Simulation summary

| formula | symmetry | method | theoretical spin-orbit-corrected direct band-gap energy [eV] |
|---|---|---|---|
| PbS3 | P21/m | r2SCAN+rVV10 | 0.46 |
| K3PaO4 | P2/c | r2SCAN meta-GGA | 3.52 |